Compound & Space group & Method & Result \\
\hline
LiPrHf2N4 & Cmcm & r2SCAN shifted to the HSE06 gap & long-wavelength index of refraction 2.88; optical permittivity ε_opt 8.28; index of refraction at 589 nm 3.18; optical birefringence (λ → ∞) 0.252; optical birefringence at 589 nm 0.751; photon energy hν at the 1 per micron onset of direct absorption 1.56 eV \\
MnTe3Th & Cmcm, orthorhombic & r2SCAN+rVV10 shifted to the HSE06 gap & long-wavelength index of refraction 3.43; optical permittivity ε_opt 11.8; index of refraction at 589 nm 4.42; optical birefringence (λ → ∞) 0.088; optical birefringence at 589 nm 0.051; photon energy hν at the 1 per micron onset of direct absorption 1.55 eV \\
Na2Mn(SO4)2·4H2O & P21/c & r2SCAN+U shifted to the HSE06 gap & long-wavelength index of refraction 1.53; optical permittivity ε_opt 2.33; index of refraction at 589 nm 1.54; optical birefringence (λ → ∞) 0.013; optical birefringence at 589 nm 0.013; Abbe's number 80 \\
C10H7N3O & P-1 & r2SCAN+rVV10 shifted to the HSE06 gap & long-wavelength index of refraction 1.92; optical permittivity ε_opt 3.67; index of refraction at 589 nm 2.03; optical birefringence (λ → ∞) 0.739; optical birefringence at 589 nm 0.937; photon energy hν at the 1 per micron onset of direct absorption 3.37 eV \\
C19H10BrCl3O & P-1, triclinic & r2SCAN+rVV10 shifted to the HSE06 gap & long-wavelength index of refraction 1.89; optical permittivity ε_opt 3.59; index of refraction at 589 nm 1.98; optical birefringence (λ → ∞) 0.366; optical birefringence at 589 nm 0.449; Abbe's number 12 \\
Mn2TiV3(PO4)6 & P1 & r2SCAN+U shifted to the HSE06 gap & long-wavelength index of refraction 1.83; optical permittivity ε_opt 3.36; index of refraction at 589 nm 1.81; optical birefringence (λ → ∞) 0.058; optical birefringence at 589 nm 0.134; photon energy hν at the 1 per micron onset of direct absorption 1.80 eV \\
MgIn2Se4 (magnesium indium selenide) & P-42m, tetragonal & r2SCAN+rVV10 shifted to the HSE06 gap & long-wavelength index of refraction 2.46; optical permittivity ε_opt 6.07; index of refraction at 589 nm 2.76; optical birefringence (λ → ∞) 0.031; optical birefringence at 589 nm 0.033; photon energy hν at the 1 per micron onset of direct absorption 2.11 eV \\
Cl6CrK2Tl2 & C2/m, monoclinic & r2SCAN+U+rVV10 shifted to the HSE06 gap & long-wavelength index of refraction 1.75; optical permittivity ε_opt 3.08; index of refraction at 589 nm 1.79; optical birefringence (λ → ∞) 0.038; optical birefringence at 589 nm 0.044; Abbe's number 31 \\
F12Hf3ORb2 & R-3m, rhombohedral & r2SCAN shifted to the HSE06 gap & long-wavelength index of refraction 1.56; optical permittivity ε_opt 2.44; index of refraction at 589 nm 1.57; optical birefringence (λ → ∞) 0.007; optical birefringence at 589 nm 0.007; Abbe's number 86 \\
C8H5BrCl3N3 & P21/m & r2SCAN+rVV10 shifted to the HSE06 gap & long-wavelength index of refraction 1.85; optical permittivity ε_opt 3.41; index of refraction at 589 nm 1.91; optical birefringence (λ → ∞) 0.365; optical birefringence at 589 nm 0.433; Abbe's number 15 \\
C6H14Cl2FeNO5 & P-1, triclinic & r2SCAN+rVV10 shifted to the HSE06 gap & long-wavelength index of refraction 1.63; optical permittivity ε_opt 2.65; index of refraction at 589 nm 1.66; optical birefringence (λ → ∞) 0.046; optical birefringence at 589 nm 0.057; Abbe's number 26 \\
BaIn2Se2S2 & Cccm & r2SCAN+rVV10 shifted to the HSE06 gap & long-wavelength index of refraction 2.34; optical permittivity ε_opt 5.45; index of refraction at 589 nm 2.47; optical birefringence (λ → ∞) 0.210; optical birefringence at 589 nm 0.255; Abbe's number 12 \\
C8H9NO5S & P-1, triclinic & r2SCAN+rVV10 shifted to the HSE06 gap & long-wavelength index of refraction 1.79; optical permittivity ε_opt 3.20; index of refraction at 589 nm 1.84; optical birefringence (λ → ∞) 0.424; optical birefringence at 589 nm 0.482; Abbe's number 19 \\
AgBa3BiO6 & R-3c, rhombohedral & r2SCAN shifted to the HSE06 gap & long-wavelength index of refraction 2.04; optical permittivity ε_opt 4.16; index of refraction at 589 nm 2.10; optical birefringence (λ → ∞) 0.051; optical birefringence at 589 nm 0.060; Abbe's number 21 \\
AgO7P2Sc & C2, monoclinic & r2SCAN shifted to the HSE06 gap & long-wavelength index of refraction 1.73; optical permittivity ε_opt 3.01; index of refraction at 589 nm 1.75; optical birefringence (λ → ∞) 0.022; optical birefringence at 589 nm 0.023; Abbe's number 56 \\
C4H7N9 & P21/c & r2SCAN+rVV10 shifted to the HSE06 gap & long-wavelength index of refraction 1.72; optical permittivity ε_opt 2.96; index of refraction at 589 nm 1.75; optical birefringence (λ → ∞) 0.357; optical birefringence at 589 nm 0.384; Abbe's number 31 \\
BrCl6K2U & P1, triclinic & r2SCAN+U shifted to the HSE06 gap & long-wavelength index of refraction 1.72; optical permittivity ε_opt 2.97; index of refraction at 589 nm 1.79; optical birefringence (λ → ∞) 0.059; optical birefringence at 589 nm 0.571; photon energy hν at the 1 per micron onset of direct absorption 1.88 eV \\
Ba2LaAuO6 & Fm-3m & r2SCAN shifted to the HSE06 gap & long-wavelength index of refraction 2.26; optical permittivity ε_opt 5.13; index of refraction at 589 nm 2.37; Abbe's number 16; photon energy hν at the 1 per micron onset of direct absorption 3.76 eV; calculated absorption onset relative to the band gap 0.22 eV \\
PbBe2(PO4)2 & P21/c & r2SCAN shifted to the HSE06 gap + spin-orbit coupling & long-wavelength index of refraction 1.74; optical permittivity ε_opt 3.01; index of refraction at 589 nm 1.76; optical birefringence (λ → ∞) 0.019; optical birefringence at 589 nm 0.020; Abbe's number 45 \\
Cs2La2CeSe6 & C2/m & r2SCAN+rVV10 shifted to the HSE06 gap & long-wavelength index of refraction 2.23; optical permittivity ε_opt 4.97; index of refraction at 589 nm 2.48; optical birefringence (λ → ∞) 0.192; optical birefringence at 589 nm 0.359; photon energy hν at the 1 per micron onset of direct absorption 2.33 eV \\
C18H18OSi & P2_1, monoclinic & r2SCAN+rVV10 shifted to the HSE06 gap & long-wavelength index of refraction 1.82; optical permittivity ε_opt 3.31; index of refraction at 589 nm 1.88; optical birefringence (λ → ∞) 0.209; optical birefringence at 589 nm 0.248; Abbe's number 17 \\
Br4CsHgRb & P2_1/m, monoclinic & r2SCAN+rVV10 shifted to the HSE06 gap & long-wavelength index of refraction 1.82; optical permittivity ε_opt 3.30; index of refraction at 589 nm 1.88; optical birefringence (λ → ∞) 0.035; optical birefringence at 589 nm 0.039; Abbe's number 18 \\
Sr2InGaTe5 & Cmc21 & r2SCAN+rVV10 shifted to the HSE06 gap & long-wavelength index of refraction 2.99; optical permittivity ε_opt 8.91; index of refraction at 589 nm 3.33; optical birefringence (λ → ∞) 0.267; optical birefringence at 589 nm 0.304; photon energy hν at the 1 per micron onset of direct absorption 1.30 eV \\
Na3Fe(CO3)(PO4) & P21/m & r2SCAN+U shifted to the HSE06 gap & long-wavelength index of refraction 1.61; optical permittivity ε_opt 2.58; index of refraction at 589 nm 1.62; optical birefringence (λ → ∞) 0.070; optical birefringence at 589 nm 0.073; Abbe's number 54 \\